First-principles data

- Cu2Ga2SeTe3 in C2, (20-1)-oriented surface: r2SCAN surface formation energy 0.43 J/m^2
- Sn5Te6 in C2/m, (110) surface, 12.4 Å film: r²SCAN+D3(BJ)-ATM surface formation energy 0.30 J/m^2
- AsCu6Se in P4mm, (001)-oriented surface: r²SCAN+D4 surface formation energy 0.30 J/m^2
- KLi2TaSi4O12 in C2, (001) surface: r2SCAN surface formation energy 0.23 J/m^2